N3 Sc2 Y1 [No. 164], temperature: 300, bands: hse06, doping: 19 / Boltzmann transport with scattering in proportion to the density of states (r²SCAN's bands fitted to HSE06's, with spin-orbit coupling) / thermoelectric power for 10¹⁹ electrons/cm³ at 300 K in the DOS scattering model: -208 uV/K / thermoelectric power for 10¹⁹ holes/cm³ at 300 K in the DOS scattering model: 170 uV/K